DFT results

[DFT (r2SCAN)] BeSiB2N4 (Pc): mass density = 3.39 g/cc, energy above the convex hull of competing phases = 131 meV/atom, atomization energy per atom = 6.26 eV/atom
[r²SCAN+rVV10] Sn2SiO6 (P4222): mass density = 5.50 g/cc, energy above the convex hull of competing phases = 233 meV/atom, atomization energy per atom = 5.29 eV/atom
[DFT (r2SCAN)] CaPt3P2F2 (C2/m): mass density = 8.73 g/cc, energy above the convex hull of competing phases = 180 meV/atom, atomization energy per atom = 5.21 eV/atom, density of states at the Fermi energy = 0.29 per eV per atom
[r²SCAN+rVV10] Hg2InGa (No. 122): mass density = 10.36 g/cc, energy above the convex hull of competing phases = 82 meV/atom, atomization energy per atom = 1.72 eV/atom, density of states at the Fermi energy = 0.37 per eV per atom
[DFT (r2SCAN)] Zr2RuPd (No. 225): mass density = 9.020 g/cc, average nearest-neighbor distance ⟨d_NN⟩ = 2.857 Å, a = 6.597 Å, average distance from the Zr site to its 8 nearest neighbors = 2.857 Å
[r²SCAN+rVV10] MgGaAlTe4 (No. 82): mass density = 4.68 g/cc, energy above the convex hull of competing phases = 0 meV/atom, atomization energy per atom = 3.29 eV/atom
[DFT (r2SCAN)] FeWB metallic glass (atomic ratio Fe:W:B = 67:12:21) (remark: a learned potential made the glass): ρ = 9.35 g/cc
[r²SCAN+rVV10] a-AsTeSe (atomic ratio As:Te:Se = 29:27:44) (remark: a learned potential made the glass): ρ = 4.822 g/cc, Young's modulus of elasticity = 15.816 GPa, average coordination number Z = 2.323, bond length (mean) = 2.523 Å, energy of formation ΔE_f = 0.022 eV/atom